| formula | space group | theory | result |
|---|---|---|---|
| F4La2S | R-3m, no. 166 | DFT (r2SCAN) | formation energy relative to the convex hull 0.0 meV/atom; cohesive energy 6.11 eV/atom; ρ 5.65 g/cc |
| FrGdPo3Zn | Cmcm, no. 63 | r²SCAN+rVV10 | formation energy relative to the convex hull 0.0 meV/atom; ρ 7.62 g/cc; E_form (SOC) -0.932 eV/atom |